Calculated properties

rVV10 run on 1T-GeS2 (P-3m1) finished: volume of the unit cell (3 atoms) = 61.19 Å³
r2SCAN meta-GGA run on Sr2MgH6 (P-3m1) finished: unit cell volume = 108.5 Å³, number of atoms in the cell = 9, volume per atom = 12.06 Å³